First-principles data

RbGaMo2O8 (P-3m1) by DFT (r2SCAN) => cell volume per atom 17.2 A^3/atom
BaNb4O6 (P4/mmm) by DFT (r2SCAN) => vibrational free energy F_vib at T = 50 K 59 meV atom⁻¹, vibrational free energy F_vib at T = 100 K 58 meV atom⁻¹, vibrational free energy F_vib at T = 200 K 48 meV atom⁻¹, vibrational free energy F_vib at T = 298 K 31 meV atom⁻¹, vibrational free energy F_vib at T = 600 K -60 meV atom⁻¹, vibrational free energy F_vib at T = 1000 K -237 meV atom⁻¹
SrPtAs2 (Cmcm) by DFT (r2SCAN) => strontium 4d density of states at the Fermi energy per eV per strontium atom 0.14, platinum 5d density of states at the Fermi energy per eV per platinum atom 0.24, arsenic 4s density of states at the Fermi energy per eV per arsenic atom 0.036, arsenic 4p density of states at the Fermi energy per eV per arsenic atom 0.31
BaIrTe3 (103) (Pnma) by DFT (r2SCAN) => surface formation energy 0.43 J/m²
a-La0.53Si0.26Al0.21O1.63 by r2SCAN+rVV10 (remark: a learned potential made the glass) => harmonic phonon specific heat at 100 K 0.192 J g⁻¹ K⁻¹, harmonic phonon specific heat at 150 K 0.276 J g⁻¹ K⁻¹, harmonic phonon specific heat at 200 K 0.339 J g⁻¹ K⁻¹, harmonic phonon specific heat at 250 K 0.388 J g⁻¹ K⁻¹, harmonic phonon specific heat at 300 K 0.425 J g⁻¹ K⁻¹, harmonic phonon specific heat at 400 K 0.476 J g⁻¹ K⁻¹
C2H3P (Cmc21) by HSE06+BSE => E_b (lowest direct exciton) 2.781 eV, lowest bright exciton energy 3.887 eV
spinel ZnSc2O4, temperature: 300, grain: 20, mass of: Zn, mass: 28.1 by Boltzmann equation in r2SCAN, with Zn's mass set to 28.1 => relative coherence contribution to the lattice thermal conductivity at 300 K (BTE, r2SCAN, one element's mass changed) 3.47 %, Γ_4ph/Γ_total of heat-carrying phonons at 300 K (r2SCAN, BTE, mass of one element changed) 4.5 %, mean free path Λ_50 at which the normalized cumulative κ_lat reaches 0.5 (r²SCAN BTE, one element's mass modified, T = 300 K) 92.5 nm, r2SCAN phonon thermal conductivity in the a direction at 300 K from Boltzmann transport theory with one element's mass artificially altered 17.37 W/mK, r2SCAN lattice thermal conductivity κ_lat in the b direction at 300 K from the Boltzmann transport equation with one element's mass altered 17.37 W/mK, κ_ph ∥ c (300 K, phonon BTE, DFT-r2SCAN, modified mass for one element) 17.37 W/mK
Ce2OS2 (P21/c) by DFT (r2SCAN) => phonon mean free path at which the normalized cumulative κ_L reaches 0.5 (BTE with r2SCAN, T = 300 K) 39.4 nm, four-phonon scattering fraction for heat-carrying modes at 300 K from the Boltzmann transport equation with r2SCAN 3.3 %
Zr2Ni6Cu (C2/m) by DFT (r2SCAN) => zirconium 4d density of states at the Fermi energy per eV per zirconium atom 0.68, nickel 3d density of states at the Fermi energy per eV per nickel atom 0.62, copper 3d density of states at the Fermi energy per eV per copper atom 0.15
NaI·2H2O (P-1) by r2SCAN+rVV10 => unsigned quadrupole coupling constant (QCC) of I 67.5 MHz, position of the highest-frequency peak in the iodine NQR spectrum 19.0 MHz
TiAgF6 (P-1) by DFT (r2SCAN) => min. optical phonon freq. at Γ (imag. as negative) 90.99 cm-1
MoPt12Zn3 (P4/mmm) by DFT (r2SCAN) => magnetic moment 0.03 μB per atom